First-principles data

- orthorhombic Ag2InSbO6 (Pnnn, orthorhombic): r²SCAN+rVV10 unit cell volume (Z = 4) 481.2 Å³, volume per atom 12.03 Å³
- triclinic C4H5N3O2 (P1, triclinic): r²SCAN+D3(BJ) volume of the unit cell (14 atoms) 130.0 Å³, volume per atom 9.282 Å³
- monoclinic Sc4Pt2CuZn (C2/m, monoclinic): r²SCAN+SOC volume of the conventional unit cell 281.2 Å³, number of formula units Z 2
- orthorhombic LaGe5 (Immm, orthorhombic): HSE06 hybrid DFT unit cell volume 252.4 Å³, number of formula units Z 2
- orthorhombic Co5Pt6Cu (Cmmm, orthorhombic): PET-OMat-S (machine-learned potential) unit cell volume (Z = 2) 325.0 Å³
- hexagonal CaS (P63/mmc, hexagonal): PET-OMat-S+D3(BJ) (machine-learned potential) conventional cell volume 109.6 Å³, number of formula units Z 2
- BaRh2Cu (R3m): r2SCAN meta-GGA unit-cell volume (hexagonal axes) 270.6 Å³, number of atoms in the cell 12
- orthorhombic Pt3Au (Cmmm, orthorhombic): DFT-LDA cell volume (8 atoms) 121.8 Å³
- monoclinic Fe2Pd(P2O7)2 (P21/c, monoclinic): r²SCAN+U conventional cell volume (42 atoms) 552.7 Å³
- monoclinic SrCaAl2Si2O8F2 (C2, monoclinic): r2SCAN meta-GGA conventional cell volume 354.8 Å³, number of formula units Z 2
- B2 PtAl (Pm-3m, cubic): MS1 cell volume (Z = 1) 28.50 Å³
- tetragonal SrRhGeH (P4/mmm, tetragonal): r2SCAN meta-GGA unit cell volume (16 atoms) 293.6 Å³, volume per atom 18.35 Å³
- hexagonal IrAg (P-6m2, hexagonal): DFT (PBE) cell volume V 31.86 Å³, number of formula units Z 1, volume per atom 15.93 Å³
- hexagonal KNbSe2 (P63/mmc, hexagonal): HSE06+D3 unit cell volume 170.2 Å³, number of formula units Z 2, volume per atom 21.28 Å³
- In2AlP2As (P-3m1): r2SCAN meta-GGA unit-cell volume 119.1 Å³, number of formula units Z 1
- rock-salt AgI: DFT (PBE) volume of the conventional unit cell 233.2 Å³, number of atoms in the cell 8